First-principles data

Calculations on La<sub>2</sub>Zn<sub>3</sub>Ge (space group Pmm2, No. 25) with r2SCAN yield a free-carrier plasma frequency of 2.96 eV, an rms Fermi velocity ⟨v_F²⟩^(1/2) of 3.52 ×10⁵ m/s, a ρ<sub>0λ</sub> product of 21.8 ×10⁻¹⁶ Ω m², an ω<sub>p</sub>,min of 2.65 eV, a maximum Drude plasma frequency of 3.16 eV and a ρ<sub>0λ</sub> along the best axis of 18.8 ×10⁻¹⁶ Ω m².
Calculations on Mg<sub>2</sub>Pd<sub>21</sub>P<sub>6</sub> (space group Fm-3m, No. 225) with r2SCAN yield a free-carrier plasma frequency of 2.58 eV, an rms Fermi velocity ⟨v_F²⟩^(1/2) of 3.64 ×10⁵ m/s and a ρ<sub>0λ</sub> product of 31.1 ×10⁻¹⁶ Ω m².
Calculations on Sc<sub>3</sub>Zn<sub>4</sub>Ge<sub>2</sub> (space group P-62m, No. 189) with r2SCAN yield a free-carrier plasma frequency of 2.65 eV, an rms Fermi velocity ⟨v_F²⟩^(1/2) of 3.46 ×10⁵ m/s, a ρ<sub>0λ</sub> product of 25.8 ×10⁻¹⁶ Ω m², an ω<sub>p</sub>,min of 2.59 eV, a maximum Drude plasma frequency of 2.75 eV and a ρ<sub>0λ</sub> along the best axis of 22.9 ×10⁻¹⁶ Ω m².
With r2SCAN, we obtain for La<sub>2</sub>Pd<sub>6</sub>Al (space group R-3m, No. 166) a free-carrier plasma frequency of 4.17 eV, an rms Fermi velocity ⟨v_F²⟩^(1/2) of 5.98 ×10⁵ m/s, a ρ<sub>0λ</sub> product of 18.2 ×10⁻¹⁶ Ω m², an ω<sub>p</sub>,min of 3.52 eV, a maximum Drude plasma frequency of 5.25 eV and a ρ<sub>0λ</sub> along the best axis of 12.6 ×10⁻¹⁶ Ω m².
Calculations on Nb<sub>2</sub>VW (space group Fm-3m, No. 225) with r2SCAN yield a free-carrier plasma frequency of 5.07 eV, an rms Fermi velocity ⟨v_F²⟩^(1/2) of 4.18 ×10⁵ m/s and a ρ<sub>0λ</sub> product of 9.04 ×10⁻¹⁶ Ω m².
Calculations on Ni<sub>5</sub>CoTe<sub>12</sub> (space group C2/m, No. 12) with r2SCAN+rVV10 yield a free-carrier plasma frequency of 3.05 eV, an rms Fermi velocity ⟨v_F²⟩^(1/2) of 4.02 ×10⁵ m/s, a ρ<sub>0λ</sub> product of 24.1 ×10⁻¹⁶ Ω m², an ω<sub>p</sub>,min of 2.43 eV, a maximum Drude plasma frequency of 3.39 eV and a ρ<sub>0λ</sub> along the best axis of 20.7 ×10⁻¹⁶ Ω m².
With r2SCAN, we obtain for Nb6AuIn (space group Pm-3) a free-carrier plasma frequency of 3.53 eV, an rms Fermi velocity ⟨v_F²⟩^(1/2) of 2.44 ×10⁵ m/s and a ρ<sub>0λ</sub> product of 10.8 ×10⁻¹⁶ Ω m².
Calculations on CaZnGa (space group P63/mmc) with r2SCAN yield a free-carrier plasma frequency of 5.50 eV, an rms Fermi velocity ⟨v_F²⟩^(1/2) of 7.89 ×10⁵ m/s, a ρ<sub>0λ</sub> product of 13.5 ×10⁻¹⁶ Ω m², an ω<sub>p</sub>,min of 4.51 eV, a maximum Drude plasma frequency of 7.07 eV and a ρ<sub>0λ</sub> along the best axis of 8.74 ×10⁻¹⁶ Ω m².
With r2SCAN, we obtain for Mg<sub>11</sub>Ni<sub>4</sub>Sn<sub>9</sub> (space group Cmmm, No. 65) a free-carrier plasma frequency of 5.18 eV, an rms Fermi velocity ⟨v_F²⟩^(1/2) of 7.45 ×10⁵ m/s, a ρ<sub>0λ</sub> product of 14.8 ×10⁻¹⁶ Ω m², an ω<sub>p</sub>,min of 4.26 eV, a maximum Drude plasma frequency of 6.56 eV and a ρ<sub>0λ</sub> along the best axis of 10.0 ×10⁻¹⁶ Ω m².
Calculations on Ni4Zn (space group I4/m) with r2SCAN yield a free-carrier plasma frequency of 5.56 eV, an rms Fermi velocity ⟨v_F²⟩^(1/2) of 4.14 ×10⁵ m/s, a ρ<sub>0λ</sub> product of 9.26 ×10⁻¹⁶ Ω m², an ω<sub>p</sub>,min of 5.55 eV, a maximum Drude plasma frequency of 5.60 eV and a ρ<sub>0λ</sub> along the best axis of 8.22 ×10⁻¹⁶ Ω m².
Calculations on Ca<sub>2</sub>InGa<sub>6</sub> (space group P-3m1, No. 164) with r2SCAN yield a free-carrier plasma frequency of 5.13 eV, an rms Fermi velocity ⟨v_F²⟩^(1/2) of 7.87 ×10⁵ m/s, a ρ<sub>0λ</sub> product of 15.5 ×10⁻¹⁶ Ω m², an ω<sub>p</sub>,min of 3.67 eV, a maximum Drude plasma frequency of 5.72 eV and a ρ<sub>0λ</sub> along the best axis of 12.9 ×10⁻¹⁶ Ω m².
Calculations on MoNi<sub>3</sub>Pt (space group P-1, No. 2) with r2SCAN yield a free-carrier plasma frequency of 3.76 eV, an rms Fermi velocity ⟨v_F²⟩^(1/2) of 2.53 ×10⁵ m/s, a ρ<sub>0λ</sub> product of 10.1 ×10⁻¹⁶ Ω m², an ω<sub>p</sub>,min of 2.97 eV, a maximum Drude plasma frequency of 4.34 eV and a ρ<sub>0λ</sub> along the best axis of 7.77 ×10⁻¹⁶ Ω m².
With r2SCAN+rVV10, we obtain for In<sub>3</sub>Sn<sub>3</sub>Se<sub>8</sub> (space group R-3m, No. 166) a free-carrier plasma frequency of 2.25 eV, an rms Fermi velocity ⟨v_F²⟩^(1/2) of 3.30 ×10⁵ m/s, a ρ<sub>0λ</sub> product of 35.8 ×10⁻¹⁶ Ω m², an ω<sub>p</sub>,min of 2.01 eV, a maximum Drude plasma frequency of 2.68 eV and a ρ<sub>0λ</sub> along the best axis of 26.8 ×10⁻¹⁶ Ω m².
With r2SCAN, we obtain for Ir<sub>2</sub>FeGa (space group P4/mmm, No. 123) a free-carrier plasma frequency of 4.99 eV, an rms Fermi velocity ⟨v_F²⟩^(1/2) of 6.99 ×10⁵ m/s, a ρ<sub>0λ</sub> product of 15.6 ×10⁻¹⁶ Ω m², an ω<sub>p</sub>,min of 4.08 eV, a maximum Drude plasma frequency of 5.39 eV and a ρ<sub>0λ</sub> along the best axis of 12.9 ×10⁻¹⁶ Ω m².
With r2SCAN, we obtain for Sr<sub>5</sub>In<sub>2</sub>Bi (space group I4/mcm, No. 140) a free-carrier plasma frequency of 1.56 eV, an rms Fermi velocity ⟨v_F²⟩^(1/2) of 3.03 ×10⁵ m/s, a ρ<sub>0λ</sub> product of 68.7 ×10⁻¹⁶ Ω m², an ω<sub>p</sub>,min of 1.47 eV, a maximum Drude plasma frequency of 1.71 eV and a ρ<sub>0λ</sub> along the best axis of 58.7 ×10⁻¹⁶ Ω m².
With r2SCAN, we obtain for Cr<sub>3</sub>PdP<sub>4</sub> (space group Pm, No. 6) a free-carrier plasma frequency of 2.63 eV, an rms Fermi velocity ⟨v_F²⟩^(1/2) of 2.55 ×10⁵ m/s, a ρ<sub>0λ</sub> product of 20.1 ×10⁻¹⁶ Ω m², an ω<sub>p</sub>,min of 2.24 eV, a maximum Drude plasma frequency of 2.88 eV and a ρ<sub>0λ</sub> along the best axis of 15.8 ×10⁻¹⁶ Ω m².